As measured, Ti (P63/mmc) has a shear modulus of 44.8 GPa (polycrystal, 298 K), a Young's modulus of 110 GPa (approximate) and a longitudinal speed of sound of 5.99 km/s (298 K). As measured, Ti (hcp, P63/mmc) has a Poisson's ratio of 0.34. As measured, Ti (phase not stated) has a transverse speed of sound of 3125 m/s (polycrystal, 293 K, isotropic, unbounded solid) and a Debye temperature of 420 K (calorimetric, from low-temperature heat capacity). With PET-MAD-S 1.6 (machine-learned potential), we obtain for fcc Ti a shear modulus (Hill average) of 20.33 GPa, a Young's modulus (Hill average) of 56.55 GPa, a Poisson's ratio (Hill average) of 0.391, a longitudinal speed of sound in a polycrystal of 5.027 km/s, a transverse speed of sound in a polycrystal of 2.129 km/s and an elastic Debye temperature of 274.9 K.